O9PuRb2Si3 in P6_3/m was studied in r²SCAN+U, where its Rb 4p orbital occupancy per atom equals 6.0, its occupied Rb 4p band centre relative to the VBM equals -9.60 eV, its Pu 6d orbital occupancy per atom equals 1.4, its occupied Pu 6d band centre relative to the VBM equals -3.58 eV, its Pu 5f orbital occupancy per atom equals 4.7 and its occupied Pu 5f band centre relative to the VBM equals -1.09 eV.

ordered Mg0.5Zn0.5O in P3m1 was studied in r²SCAN, where its Mg-projected mean phonon frequency equals 328 1/cm, its Zn-projected mean phonon frequency equals 182 1/cm and its O-projected mean phonon frequency equals 435 1/cm.

The V_C defect in C9H10N4S2 in P-1 (site 2i at 0.09 0.72 0.44, in equilibrium with the phases into which the crystal would decompose) was studied in r²SCAN+rVV10 with HSE06 band edges, where its energy of formation for net charge 0 with the electron chemical potential at the VBM equals 0.48 eV, its energy of formation for net charge -1 with the electron chemical potential at the VBM equals 3.26 eV and its energy of formation for net charge -2 with the electron chemical potential at the VBM equals 8.20 eV.

Electron carriers in Cl6Cs2HgPd in I4/mmm was studied in HSE06 with spin–orbit coupling, where its S at carrier concentration 1e+18 cm⁻³ and T = 900 K equals -704 μV/K, its S at carrier concentration 1e+19 cm⁻³ and T = 900 K equals -505 μV/K, its S at carrier concentration 1e+20 cm⁻³ and T = 900 K equals -309 μV/K and its S at carrier concentration 1e+21 cm⁻³ and T = 900 K equals -129 μV/K.

Ba2OsO3N in Cmcm was studied in r²SCAN, where its formation energy from the elements equals -1.95 eV per atom.

Within r²SCAN, orthorhombic SnTi3 is found to have a theoretical E_gap of 0.00 eV.

The (100) surface plane of BeGa2S4 in I-4 was studied in r²SCAN, where its surface ionization potential (IP) equals 6.47 eV.

Within r²SCAN with HSE06 band edges, interstitial Si in X2-Y2SiO5 in C2/c (in the growth that favours it most) is found to have a formation energy with the Fermi level at midgap of 2.04 eV.